Calculated properties

Pd2MoGe3 (space group Pmc2_1); r2SCAN; volume of the unit cell: 189.5 Å³; number of formula units Z: 2
CdMg2Sb2 (space group P3m1); r2SCAN; conventional cell volume: 132.1 Å³; number of formula units Z: 1
Os2Re3Ta4Lu (space group P4/mmm); r2SCAN; volume of the unit cell: 331.0 Å³; number of atoms in the cell: 20; volume per atom: 16.55 Å³
NbTiGe (space group P4/nmm); PBEsol; cell volume V: 95.81 Å³; number of formula units Z: 2; volume per atom: 15.97 Å³
NiIrMo2 (space group Pmmm); r2SCAN+rVV10; volume of the conventional unit cell: 55.20 Å³; number of atoms in the cell: 4; volume per atom: 13.80 Å³
CaPbAl4O8 (space group Imm2); r2SCAN+rVV10; unit cell volume (28 atoms): 355.3 Å³
zinc-blende GaP (space group F-43m); PBE+D3; cell volume (8 atoms): 167.4 Å³
TiNb2SiC4 (space group P3m1); r2SCAN; unit cell volume (8 atoms): 103.4 Å³; volume per atom: 12.93 Å³
HfAg3NaS4 (space group P-43m); MACE-MPA-0+D3(BJ) (machine-learned potential); unit-cell volume (Z = 1): 220.7 Å³; volume per atom: 24.52 Å³
D022 TaAl3 (space group I4/mmm); r2SCAN; unit cell volume (Z = 2): 125.0 Å³
Al2PAs (space group P3m1); PBE; volume of the conventional unit cell: 88.85 Å³; number of atoms in the cell: 4
Zn4Mn3Sc2 (space group Fmmm); PBEsol; unit cell volume (Z = 4): 504.5 Å³; volume per atom: 14.01 Å³
YAB (YAl3B4O12) (space group R32); rev-vdW-DF2; unit-cell volume (hexagonal axes): 546.6 Å³; number of formula units Z: 3
MnP-type ZrTe (space group Pnma); rVV10; unit cell volume (8 atoms): 204.3 Å³; volume per atom: 25.53 Å³
Ga26CdP26S (space group R3m); r2SCANh; unit cell volume (hexagonal axes, Z = 3): 3295 Å³
Hf2MgS4 (space group C2/m); r2SCAN; unit cell volume: 275.6 Å³; number of formula units Z: 2
TaNiH (space group Amm2); PBE; unit cell volume: 61.67 Å³; number of formula units Z: 2
SiGe (space group P-3m1); PET-OMAD-S (machine-learned potential); cell volume: 84.99 Å³; number of formula units Z: 2; volume per atom: 21.25 Å³
Ba6SbB3S12 (space group P2_1/c); SCAN; volume of the unit cell (88 atoms): 2278 Å³
BeMgSe2 (space group I-42d); r2SCAN+rVV10; conventional cell volume: 338.2 Å³; number of formula units Z: 4
Nb2ZrZnO8 (space group C2/c); HSEsol; unit cell volume (Z = 4): 522.2 Å³
GaIn6P2Sb5 (space group R3m); PBEsol; cell volume V (hexagonal axes): 1303 Å³; number of atoms in the cell: 42
SnGaLa4Ge4 (space group P4/m); PBEsol; unit cell volume (Z = 1): 249.2 Å³
In2CrHf6 (space group P-62m); r2SCAN; unit-cell volume: 192.2 Å³; number of formula units Z: 1
AgCu2Mg (space group P3); r2SCAN; unit-cell volume (72 atoms): 1071 Å³
Pd8Ge (space group I4/mmm); PET-MAD-S 1.6 (machine-learned potential); unit cell volume: 266.6 Å³; number of atoms in the cell: 18
rock-salt ScN; r2SCAN; cell volume V (Z = 4): 91.78 Å³
SnSiGe2 (space group R3m); PBEsol; cell volume V (hexagonal axes): 297.0 Å³; number of formula units Z: 3
Ir2SnO7 (space group C2/c); r2SCAN+rVV10; volume of the unit cell: 439.2 Å³; number of atoms in the cell: 40
Li2HOCl (space group P4mm); rVV10; unit cell volume: 58.62 Å³; number of atoms in the cell: 5; volume per atom: 11.72 Å³
CuCo4La (space group P-6m2); r2SCAN; cell volume: 87.66 Å³; number of formula units Z: 1
MoHf2 (space group C2/m); PBEsol (remark: doubtful: it relaxed to a cell whose proportions differ from the given one's by over 8%); unit cell volume (Z = 2): 114.7 Å³